First-principles data

| crystal | symmetry | theory | result |
|---|---|---|---|
| cubic Pt8Hf7ScGe8 | F-43m, no. 216 | DFT-r2SCAN | volume of the conventional unit cell 1854 Å³; number of atoms in the cell 96 |
| SiZr2TiO8 | P-4m2 | MACE-MPA-0 (machine-learned potential) | volume of the conventional unit cell (Z = 1) 130.9 Å³ |
| monoclinic BaSeO3 | P21/m, no. 11 | DFT-PBEsol | unit cell volume (Z = 2) 170.2 Å³ |
| SrCl2 | P63/mmc | DFT-r2SCAN | cell volume V 150.8 Å³; number of atoms in the cell 6; volume per atom 25.13 Å³ |
| rhombohedral Bi2SeS2 | R-3m, no. 166 | HSE06+D3 | unit cell volume (hexagonal axes) 386.8 Å³; number of atoms in the cell 15; volume per atom 25.79 Å³ |
| monoclinic ZrTa4CrB6 | P2/m, no. 10 | DFT-HSE06 | conventional cell volume (Z = 1) 141.4 Å³; volume per atom 11.78 Å³ |
| YTaO4 | P-4m2 | MACE-MPA-0 (machine-learned potential) | cell volume V (Z = 1) 70.07 Å³ |
| monoclinic Y3LaO6 | Cm, no. 8 | DFT-HSE06 | volume of the conventional unit cell (20 atoms) 284.3 Å³ |